| compound | space group | functional | remark | result |
|---|---|---|---|---|
| Zr2Rh | I4/mmm | BEEF-vdW | - | cell volume V (6 atoms) 117.5 Å³ |
| SiSe2 | I-42d | PBEsol | - | cell volume V (12 atoms) 305.9 Å³ |
| Y2Ga3ScN6 | C2 | PET-MAD-S 1.6 (machine-learned potential) | - | cell volume V 277.2 Å³; number of formula units Z 2 |
| K2Cu7ZnS6 | Cmm2 | r2SCAN | - | cell volume V 562.9 Å³; number of formula units Z 2 |
| Cd6S5Te | R3 | r2SCAN | - | cell volume V (hexagonal axes, 36 atoms) 968.3 Å³; volume per atom 26.90 Å³ |
| diamond cubic silicon | - | PBEsol | - | cell volume V 160.4 Å³; number of atoms in the cell 8; volume per atom 20.05 Å³ |
| CsCa4P2As | P4/mmm | r2SCAN+D3(BJ) | - | cell volume V 272.7 Å³; number of atoms in the cell 8 |
| Si3GeO8 | P2_12_12 | r2SCAN | - | cell volume V 344.4 Å³; number of formula units Z 2; volume per atom 14.35 Å³ |
| Ba2CrSi3 | Pnma | PBE | - | cell volume V (Z = 4) 641.5 Å³; volume per atom 26.73 Å³ |
| PdNi4 | I4/m | HSE06 | doubtful: it relaxed to a cell whose proportions differ from the given one's by over 8% | cell volume V 123.3 Å³; number of atoms in the cell 10 |
| scheelite-type ScVO4 | I41/a | SG4 | - | cell volume V 248.0 Å³; number of formula units Z 4 |
| Ti4ZnSiC2 | P-6m2 | r2SCAN | - | cell volume V (Z = 1) 106.2 Å³ |
| In15WSe16S8 | Cm | r2SCAN+rVV10 | - | cell volume V 2582 Å³; number of atoms in the cell 80 |
| Ni2Mo3O11 | P-1 | r2SCANh | - | cell volume V 390.1 Å³; number of formula units Z 2 |
| Cs3K3Te2SSe3 | R3 | LDA | - | cell volume V (hexagonal axes, 36 atoms) 1373 Å³ |
| NiSbO2 | C222_1 | r2SCAN+U | - | cell volume V 222.4 Å³; number of formula units Z 4 |
| BAl3N4 | Cm | r2SCAN | - | cell volume V (Z = 4) 294.5 Å³; volume per atom 9.204 Å³ |
| ZrSc3InGa | P3m1 | PBE | - | cell volume V (6 atoms) 129.9 Å³ |
| B2 ScCu | Pm-3m | r2SCAN+rVV10 | - | cell volume V 33.56 Å³; number of formula units Z 1 |
| In4PAs3 | I212121 | PBEsol | - | cell volume V 874.7 Å³; number of formula units Z 4 |
| delafossite cuprous aluminate | R-3m | r2SCAN | - | cell volume V (hexagonal axes, Z = 3) 118.8 Å³ |
| Ba5Sb4 | Cmce | PET-OMat-S+D3(BJ) (machine-learned potential) | - | cell volume V 1449 Å³; number of atoms in the cell 36; volume per atom 40.24 Å³ |
| Nb2Ni7 | C2/m | PET-OMat-S (machine-learned potential) | - | cell volume V (Z = 2) 219.1 Å³; volume per atom 12.17 Å³ |
| Fe2IrH6 | R-3m | r2SCAN | - | cell volume V (hexagonal axes) 241.4 Å³; number of atoms in the cell 27 |
| HfZrSO3 | Amm2 | SevenNet-0 (machine-learned potential) | - | cell volume V (12 atoms) 180.9 Å³ |
| TaPb2SiGe4 | P-42m | r2SCAN | - | cell volume V 217.2 Å³; number of formula units Z 1; volume per atom 27.15 Å³ |
| AlBNP | Cm | PET-MAD-S 1.6 (machine-learned potential) | - | cell volume V (Z = 4) 189.9 Å³ |
| In3NpBr7 | Cm | r2SCAN+U | - | cell volume V (22 atoms) 792.0 Å³; volume per atom 36.00 Å³ |
| NiW2 | Fm-3m | LDA | - | cell volume V 182.1 Å³; number of atoms in the cell 12; volume per atom 15.18 Å³ |
| InAlO3 | Cm | MACE-MPA-0 (machine-learned potential) | - | cell volume V 235.9 Å³; number of atoms in the cell 20 |
| Ti3NbAl2 | P-3m1 | r2SCAN | - | cell volume V (6 atoms) 99.66 Å³ |
| titanium orthosilicate | P2 | rigid-ion Morse (force field) | - | cell volume V (Z = 3) 279.8 Å³ |